Simulation summary

crystal & space group & method & remark & net magnetization [μB per atom] \\
\hline
CeFe4B4 & P42/n & r2SCAN meta-GGA & - & 0.00 \\
Sr$_{2}$(O$_{2}$)Br$_{3}$ & C2/m, No. 12 & r2SCAN+rVV10 & - & 0.00 \\
RbHoTe$_{4}$ & P4/nbm, No. 125 & r2SCAN+U & 4f moments left out & 0.00 \\
Ti$_{2}$Co$_{4}$Al$_{3}$ & P-3m1, No. 164 & r2SCAN meta-GGA & - & 0.45 \\